Calculated properties

DFT-r2SCAN gives Ga3Pt4PdSr2 [#115] a g(EF) of 0.41 per eV per atom.
DFT-r2SCAN gives Ca2SrB18 [#123] a g(EF) of 0.013 per eV per atom.
DFT-r2SCAN gives Sn5Zn3Ba2 [#72] a g(EF) of 0.27 per eV per atom.
DFT-r2SCAN predicts that Ga4Cu2Sr3 [#12] has a g(EF) of 0.43 per eV per atom.
DFT-r2SCAN gives Au3CuPd8 [#1] a g(EF) of 1.07 per eV per atom.
DFT-r2SCAN predicts that BaRh2Zn3 [P6/mmm] has a g(EF) of 0.25 per eV per atom.
DFT-r2SCAN predicts that Y3CSb [#65] has a g(EF) of 0.46 per eV per atom.
r2SCAN+rVV10 gives SrBa3As3 [#198] a g(EF) of 1.09 per eV per atom.